Computed values

## RbKPtTe2 [Imm2]
r2SCAN results
remark: doubtful
harmonic average of the effective mass of holes over crystal directions: 1.603 m_e

## LiO₄ScZn₂ [I4̄2m]
r2SCAN+D3(BJ) results
formation energy per atom: -2.36 eV/atom

## AlAuTi [P6̄2m]
PBEsol results
min. optical phonon freq. at Γ (imag. as negative): 66.58 cm^-1

## KRbS₄U [Cmcm]
r2SCAN+rVV10 results
computed energy gap: 0.64 eV

## Tm2Pt [Pnma]
r2SCAN results
formation energy per atom: -1.10 eV/atom

## CI₂Y₂ [R3̄m]
HSE06+D3 results
computed smallest direct gap: 1.50 eV
computed band gap including spin-orbit coupling: 0.75 eV
density ρ: 5.78 g/cc
signed distance to the hull of all other phases (positive above): -15 meV per atom

## Mg₂RuY [Cmcm]
r2SCAN results
lightness in the CIE L*a*b* color space: 79
colour parameter a*: 0.00
b* (CIELAB color): 0.00
C*: 0.00

## Fe₄PdV [F4̄3m]
rev-vdW-DF2 results
remark: doubtful
electronic density of states near the Fermi level (within about 0.2 eV): 0.931 states/eV per atom
electron spin polarization in an energy window around EF: 1.15 %
largest local magnetic moment (spin contribution): 1.746 μ_B

## Zn4Te3Se [P-43m]
r2SCAN+rVV10 shifted to the HSE06 gap results
coefficient of direct absorption for 589 nm light: 0.65 per μm
ideal solar cell efficiency for a 0.5 μm thick absorber with direct absorption only: 19.2 %

## CoGa2O4 [Fd-3m]
r2SCAN+U results
lowest optic-mode frequency ω_opt,min: 134 cm^-1

## Ba2AgZnSn2 [P-6m2]
r2SCAN results
⟨V_Bader⟩(Ba): 30.3 Å3
⟨V_Bader⟩(Ag): 29.2 Å3
⟨V_Bader⟩(Zn): 25.2 Å3
⟨V_Bader⟩(Sn): 40.0 Å3

## AsO₄Sc [Cmcm]
HSE06 results
computed smallest direct gap: 5.19 eV